Computed values

Calculations on boehmite (AlO(OH)) (space group Cmc2₁, No. 36) with HSE06 hybrid DFT yield a calculated VBM–CBM gap of 7.34 eV. Calculations on M'-type LuTaO₄ (+1.5% (010) biaxial strain) with DFT (PBEsol) yield a calculated VBM–CBM gap of 3.95 eV. Calculations on Bi1 Rh4 Sb3 Sr2 (space group P-4m2, No. 115) with r2SCAN meta-GGA yield a calculated VBM–CBM gap of 0.00 eV. Calculations on Ge5 S5 Se1 Sn1 (space group P3m1, No. 156) (-4.5% (10-10) biaxial strain) with HSE06 hybrid DFT yield a calculated VBM–CBM gap of 0.00 eV. With HSEsol, we obtain for Ca1 Cl6 Ge1 Na2 (space group R3, No. 146) a calculated VBM–CBM gap of 4.99 eV. With r2SCAN+rVV10, we obtain for Se4 Sn3 Sr1 (space group Pm, No. 6) a calculated VBM–CBM gap of 0.72 eV. Calculations on the (100) surface of InCu3Au4Sn4 (space group C2/m) (13.2 Å film) with r2SCAN+SOC yield a calculated VBM–CBM gap of 0.00 eV. With HSE06 hybrid DFT, we obtain for La2 S4 Yb1 (space group I-42d, No. 122) a calculated VBM–CBM gap of 1.73 eV.